Simulation summary

Formula & Space group & System & Method & Remark & Result \\
\hline
Sr2SnS3F2 & Pnma & at 300 K & r²SCAN & - & intragrain lattice thermal conductivity along a for a grain size of 100 nm 2.0 W m-1 K-1; lattice contribution to the thermal conductivity along b within one grain of size 100 nm 1.2 W m-1 K-1; intragrain lattice thermal conductivity along c for a grain size of 100 nm 1.5 W m-1 K-1 \\
zinc-blende gallium monoarsenide & F$\bar{4}$3m, #216 & $\mathrm{W_{i}}$ & r²SCAN with HSE06 band edges & - & emission FWHM at 300 K for hole capture in charge state 0 0.23 eV \\
CoRhTe4 & P21/c & - & r²SCAN & - & N_3d(E$_F$) of Co in states/(eV·Co atom) 0.16; N_4d(E$_F$) of Rh in states/(eV·Rh atom) 0.21; N_5s(E$_F$) of Te in states/(eV·Te atom) 0.011; N_5p(E$_F$) of Te in states/(eV·Te atom) 0.16 \\
cesium hexafluorotitanate(IV) & Fm$\bar{3}$m, #225 & - & PET-MAD-S 1.6 (machine-learned potential) & - & E$_{form}$ -3.58 eV per atom \\
Sn$_4$Se$_3$S$_2$ & C2/m, #12 & - & r²SCAN+rVV10 & - & V/N 26.4 Å3/atom \\
Hg$_2$P$_3$Cl & C2/c, #15 & 600 K & r²SCAN & - & median free path of the heat carriers 3.8 nm; median v$_g$ of heat-carrying phonons 1.6 km s⁻¹; median heat-carrier lifetime 2.8 ps \\
Zn$_4$MgSe$_2$Te$_3$ & R3m, #160 & uniaxial [11$\bar{2}$0] strain of +2%, laterally clamped & PBEsol & - & average electron effective mass 0.09 m₀ \\
CuCeNaTe$_3$ & Cmcm, #63 & - & r²SCAN+rVV10 & - & hole effective mass along a 0.59 m₀; hole effective mass along c 3.0 m₀; m*$_h$,b 12 m₀ \\
MgZrAs2Se6 & C2/m & - & r²SCAN+rVV10 & - & calculated direct gap E$_g$^dir 1.30 eV \\
ZnGeP$_2$O$_8$ & C2/m, #12 & p-type conduction & HSE06 + spin-orbit coupling & - & thermoelectric power at 600 K and a carrier density of 1e+18 cm⁻³ 659 μV K⁻¹; thermoelectric power at 600 K and a carrier density of 1e+19 cm⁻³ 461 μV K⁻¹; thermoelectric power at 600 K and a carrier density of 1e+20 cm⁻³ 267 μV K⁻¹; thermoelectric power at 600 K and a carrier density of 1e+21 cm⁻³ 107 μV K⁻¹ \\
Sn$_6$H$_{12}$N$_3$OP & R3m, #160 & - & rVV10 & - & E$_{form}$ 0.22 eV per atom \\
Ca$_4$Sb$_2$Se$_3$Cl$_2$ & R$\bar{3}$m, #166 & - & optB86b-vdW & - & V/N 28.4 Å3/atom \\
AlInSb$_2$ & R3m, #160 & $\mathrm{Mg_{In}}$ & HSE06 & - & (0/−1) charge transition level above the VBM 0.03 eV; (0/−1) charge transition level below the CBM 1.13 eV \\
baddeleyite-type hafnium dioxide & - & $\mathrm{Al_{Hf}}$-$\mathrm{Al_{Hf}}$ complex & HSE06 & - & complex binding energy (positive means attraction) for $\mathrm{Al_{Hf}}^{×}$ + $\mathrm{Al_{Hf}}^{×}$ ⇌ ($\mathrm{Al_{Hf}}$-$\mathrm{Al_{Hf}}$)$^{×}$ 1.85 eV; complex binding energy (positive means attraction) for $\mathrm{Al_{Hf}}$′ + $\mathrm{Al_{Hf}}$′ ⇌ ($\mathrm{Al_{Hf}}$-$\mathrm{Al_{Hf}}$)′′ -0.02 eV \\
La$_3$H$_2$FCl$_6$ & Cm, #8 & - & r²SCAN+rVV10 & doubtful & average electron effective mass 6.61 m₀ \\
SrIr4Ga6 & P-6m2 & - & r²SCAN & - & Im ε$_{inter}$ at ħω = 3 eV 12; Im ε$_{inter}$ at ħω = 5 eV 7.6 \\
TiAgTeO$_6$ & C2/c, #15 & 300 K & r²SCAN & - & median phonon group velocity (heat-carrying modes, κ$_{max}$ direction) 2.1 km s⁻¹; median lifetime of heat-carrying phonons along the direction of highest thermal conductivity 13 ps \\
Li2SiF6 & P321 & electrons & r²SCAN + spin-orbit coupling & - & thermoelectric power at 300 K and a carrier density of 1e+18 cm⁻³ -440 μV K⁻¹; thermoelectric power at 300 K and a carrier density of 1e+19 cm⁻³ -247 μV K⁻¹; thermoelectric power at 300 K and a carrier density of 1e+20 cm⁻³ -88 μV K⁻¹ \\
VRb$_2$SeCl$_5$ & I4mm, #107 & - & HSE06 & - & calculated lowest direct bandgap 2.062 eV; optical transition energy (median) 6.570 eV \\
Pd$_2$Mg$_3$Ba & Cmcm, #63 & - & r²SCAN & - & DOS(E$_F$) 0.57 per eV per atom \\
brucite MDH & - & p-type conduction & r²SCAN + spin-orbit coupling & - & maximum S²σ/τ at 300 K 20 ×10¹⁰ W/(m K² s); maximum S²σ/τ at 600 K 45 ×10¹⁰ W/(m K² s); maximum S²σ/τ at 900 K 63 ×10¹⁰ W/(m K² s) \\
PtAu2Sb6 & P-31m & - & r²SCAN+rVV10 & - & electronic density of states N(E$_F$) with SO coupling 0.38 per eV per atom \\
Cu$_3$MoS$_4$ & P$\bar{4}$3m, #215 & at the lattice parameters of MoCu$_3$Se$_4$ & PBEsol & - & density of states within about 0.2 eV of the Fermi energy 0.628 states/eV per atom; spin polarisation of the electronic states near the Fermi level 68.20 %; polycrystalline shear modulus in the Voigt-Reuss-Hill approximation 15.37 GPa; modulus of elasticity (Hill average) 39.49 GPa; elastic tensor component C$_{11}$ 47.06 GPa; elastic tensor component C$_{12}$ 22.24 GPa \\
In$_3$NaS$_5$ & Pbam, #55 & - & r²SCAN & - & second-order elastic constant C$_{11}$ 95.6 GPa; second-order elastic constant C$_{12}$ 41.9 GPa; second-order elastic constant C$_{13}$ 30.6 GPa; second-order elastic constant C$_{22}$ 83.4 GPa; second-order elastic constant C$_{23}$ 36.3 GPa; second-order elastic constant C$_{33}$ 122 GPa \\
CuI(100) [F$\bar{4}$3m] on a MgSiAs$_2$(001) [I$\bar{4}$2d] substrate, coincidence cell 2 & - & - & r²SCAN+rVV10 & not checked against measurements & VBM of CuI relative to MgSiAs$_2$ 1.13 eV; CBM of CuI relative to MgSiAs$_2$ 1.22 eV \\
InNi$_4$Y & F$\bar{4}$3m, #216 & $\mathrm{Vac_{In}}^{×}$, supercell of 24 atoms & r²SCAN & - & mean outward NN displacement Δr around the defect -0.009 Å; maximum host-atom displacement Δr$_{max}$ 0.327 Å \\
PdPtTa$_2$ & Cmmm, #65 & +1.5% (001) biaxial strain & PET-OMat-S (machine-learned potential) & - & frequency of the lowest Γ-point optical mode (negative values denote imaginary frequencies) 62.69 cm^-1 \\
Bi$_2$AgRb$_5$ & P6$_3$/mmc, #194 & - & r²SCAN+rVV10 & - & average Rb Bader charge 0.70 e; average Ag Bader charge -0.55 e; average Bi Bader charge -1.47 e \\
CdBaS$_2$ & Pnma, #62 & - & r²SCAN+rVV10 & - & B/G ratio 2.04; v$_l$ 3.97 km s⁻¹; shear sound velocity 2.16 km s⁻¹; Debye velocity 2.41 km s⁻¹; Θ$_D$ 242 K; minimum lattice thermal conductivity κ$_{min}$ 0.52 W m-1 K-1 \\
Y5Si2Bi & I4/mcm & - & r²SCAN & - & DOS(E$_F$) 0.69 per eV per atom \\
ZrAuZn & Immm & - & r²SCAN & - & V$_{zz}$(Zn) 6.33 ×10²¹ V/m²; EFG asymmetry parameter η at the Zn site 0.16 \\
interface of InAlAs (6.25% In) with In$_{0.3125}$Ga$_{0.6875}$As$_{0.75}$Sb$_{0.25}$, pseudomorphic on InP(001) & - & - & HSE06 + spin-orbit coupling & - & CBM of In$_{0.3125}$Ga$_{0.6875}$As$_{0.75}$Sb$_{0.25}$ relative to In$_{0.0625}$Al$_{0.9375}$As -0.524 eV; VBM of In$_{0.0625}$Al$_{0.9375}$As relative to In$_{0.3125}$Ga$_{0.6875}$As$_{0.75}$Sb$_{0.25}$ -0.641 eV; calculated energy gap of In$_{0.0625}$Al$_{0.9375}$As 1.660 eV; calculated energy gap of In$_{0.3125}$Ga$_{0.6875}$As$_{0.75}$Sb$_{0.25}$ 0.495 eV \\